Simulation summary

Task: estimate the r²SCAN+rVV10 result for cuprous aluminum chloride [P-42c].
Answer: cell volume V (Z = 2) 280.4 Å³

Q: What does PBEsol give for Mg4PdAu3Al2 [C2]?
A: The volume of the conventional unit cell (20 atoms) is 364.1 Å³.

Task: estimate the r²SCAN+U result for PuBO3 [P21/m].
Answer: unit cell volume (10 atoms) 122.1 Å³

Task: estimate the AM05 result for bismuth orthotantalate [I41/amd].
Answer: cell volume 378.5 Å³ and number of atoms in the cell 24

Q: What does r²SCAN give for PbCdOCl2 [C2/m]?
A: The conventional cell volume is 445.2 Å³ and the number of formula units Z is 4.

Q: What does r²SCAN give for Cu2TeSe6 [P-31m]?
A: The unit cell volume (Z = 1) is 187.0 Å³ and the volume per atom is 20.78 Å³.

Q: What does SevenNet-0 (machine-learned potential) give for IrAsTe [Pmn21]?
A: The unit-cell volume (Z = 2) is 127.0 Å³.

Task: estimate the HSE06 result for LaIr2Zn2B [P4/mmm].
Answer: unit cell volume 98.72 Å³ and number of atoms in the cell 6

Task: estimate the PBEsol result for tetragonal zirconium oxide sulfide [P4/nmm].
Answer: conventional cell volume (6 atoms) 80.55 Å³ and volume per atom 13.42 Å³

Q: What does PET-MAD-S 1.6 (machine-learned potential) give for KSn2Br5 [I4/mcm]?
A: The unit-cell volume is 1039 Å³, the number of formula units Z is 4 and the volume per atom is 32.47 Å³.

Q: What does r²SCAN give for LaYMn4Si4 [P4/mmm]?
A: The cell volume (10 atoms) is 176.6 Å³.

Task: estimate the r²SCAN result for Ga2SnBi2 [R-3m].
Answer: unit-cell volume (hexagonal axes, Z = 12) 1974 Å³ and volume per atom 32.90 Å³